Simulation summary

Within HSE06, AlAg2BSe4 (I-4, #82) is found to have a cell volume (16 atoms) of 350.6 Å³.